{"compound": "As₃Sc₈Se₄", "space_group": "C2/m, No. 12", "method": "r2SCAN", "formation energy [eV per atom]": -1.6}
{"compound": "CGe₅Si₈", "space_group": "R3m, No. 160", "method": "SevenNet-0 (machine-learned potential)", "formation energy [eV per atom]": 0.2}
{"compound": "Ir₂K₃NaO₉", "space_group": "P6₃/mmc, No. 194", "method": "r2SCAN", "net magnetic moment [μB per atom]": 0.0}
{"compound": "AsCd₂Cl₂", "space_group": "P2₁/c, No. 14", "system": "fluorine substituting for chlorine (F_Cl), Wyckoff site 4e at 0.24, 0.53, 0.69, growth conditions giving the lowest defect formation energy", "method": "r²SCAN+rVV10 with HSE06 band edges", "remark": "further charges may be stable", "formation energy with Fermi level at valence band top (charge 0) [eV]": 0.37, "formation energy with Fermi level at valence band top (charge -2) [eV]": 3.62}
{"compound": "Cl₆CrRbTl₂", "space_group": "P2₁/c, No. 14", "method": "r²SCAN+U+rVV10", "site moments (Cr) [μB]": 2.74}
{"compound": "La₂MgSb₄", "space_group": "P4̄m2, No. 115", "method": "r²SCAN+rVV10", "bulk modulus [GPa]": 55}
{"compound": "ilmenite CdSnO3", "space_group": "R-3", "method": "HSE06", "theoretical band gap [eV]": 2.8, "measured": "band gap = 3.07 eV (ilmenite)"}
{"compound": "Ca2BrClF2", "space_group": "P4mm", "system": "at 300 K", "method": "r²SCAN+rVV10", "lattice thermal conductivity (a) [W/(m K)]": 4.3, "lattice thermal conductivity (b) [W/(m K)]": 4.3, "lattice thermal conductivity (c) [W/(m K)]": 1.6}
{"compound": "MoTe₂/antimonene vdW heterojunction", "method": "r²SCAN+rVV10 with HSE06 band edges", "remark": "this method failed a lab check: barrier for holes", "hole barrier from the lower sheet into the upper [eV]": 0.250}
{"compound": "(H₃O)₂SnCl₆·8H₂O", "space_group": "P2₁/c, No. 14", "method": "r²SCAN+rVV10", "mean Bader charge (Sn) [e]": 2.15, "mean Bader charge (O) [e]": -1.25, "mean Bader charge (H) [e]": 0.64, "mean Bader charge (Cl) [e]": -0.63}
{"compound": "β-N₄Si₃", "system": "magnesium interstitial defect (Mgᵢ)", "method": "HSE06", "remark": "further charges may be stable", "zero phonon line (hole capture at charge +1) [eV]": 4.17, "relaxation energy (hole capture at charge +1) [eV]": 0.89, "mean phonon energy (hole capture at charge +1) [meV]": 74, "lower bound on the Huang Rhys factor (hole capture at charge +1)": 12.0, "classical barrier to nonradiative capture (hole capture at charge +1) [eV]": 3.02, "emission peak if radiative (hole capture at charge +1) [eV]": 3.28}
{"compound": "(001)-oriented C₈H₄N₄O₂Pb surface", "space_group": "C222₁, No. 20", "system": "top layer 2 H, then O, from the bulk band edges", "method": "r²SCAN+rVV10", "surface ionization energy [eV]": 6.5}
{"compound": "Cu₄La₃Mg₂", "space_group": "C2/m, No. 12", "method": "r2SCAN", "volume [Å³ per atom]": 23}
{"compound": "LiPb2B5O10", "space_group": "P21/m", "method": "r2SCAN", "mean Bader basin volume (Li) [Å³]": 2.9, "mean Bader basin volume (Pb) [Å³]": 23.3, "mean Bader basin volume (B) [Å³]": 1.4, "mean Bader basin volume (O) [Å³]": 14.7}
{"compound": "B₂Ir₅Y₂", "space_group": "R3̄m, No. 166", "method": "r2SCAN", "states at the Fermi level [per eV per atom]": 0.34}
{"compound": "Ba₂N₂O₁₁Ti₆", "space_group": "Cm, No. 8", "system": "mobile electrons", "method": "HSE06 with spin–orbit coupling", "Seebeck coefficient at 600 K (doping 1e+18 per cm³) [μV/K]": -725, "Seebeck coefficient at 600 K (doping 1e+19 per cm³) [μV/K]": -527, "Seebeck coefficient at 600 K (doping 1e+20 per cm³) [μV/K]": -330, "Seebeck coefficient at 600 K (doping 1e+21 per cm³) [μV/K]": -144}